Crystal  Space group  Theory  Width of the hyperbolic region [eV]  Average interband ε₂ between 800 and 2500 nm
Pt₅Sc₆  Immm  r2SCAN  0.00  44
NbSc₆Te₂  P-62m  r2SCAN  0.00  31
Ni₇Tm₃B₂  P6₃/mmc  r2SCAN  0.00  46
Sc4Pd2AuGa  R-3m  r2SCAN  0.00  26
Zn₂AuCu₂  P4/mbm  r2SCAN  0.00  37
In₄LaCa₃  P4/mmm  r2SCAN  0.00  30
Al₂Ni₂Ca  P4/nmm  r2SCAN  0.00  43
Al₂Ag₂MgSr  P-3m1  r2SCAN  1.01  20
Al₂Co₉Ta  P4/mmm  r2SCAN  0.00  35
AuNiSr₂N  P4/mmm  r2SCAN  0.00  15
In₃Ba₂Ge₂  C2/m  r2SCAN  0.00  45
FeNb₃Ta₄  P4/mmm  r2SCAN  0.00  42
BaRhPdIn2  P4/nmm  r2SCAN  0.00  33
Ga₂AgPd₂Sc  P-3m1  r2SCAN  0.00  34
CuSrSb₂  P4/nmm  r²SCAN+rVV10  0.67  16
BiSn₃Pt₄Ba₂  P-4m2  r2SCAN  0.00  37
Ga₂ZnCu₄Ti  P4/mmm  r2SCAN  0.00  36
La3Ni2IrZn3  P-62m  r2SCAN  0.00  46
SnIr₄Ca₂Ge₃  P-4m2  r2SCAN  0.00  37
ZrMg₄  I4/mmm  r2SCAN  0.00  45
AlPt₄Pd₄  I4/mmm  r2SCAN  0.00  48
InMg₂Sc  P4/mmm  r2SCAN  0.00  20
BaScPt2Zn  I-4m2  r2SCAN  0.00  31
LaMgPtAu  R3m  r2SCAN  0.00  31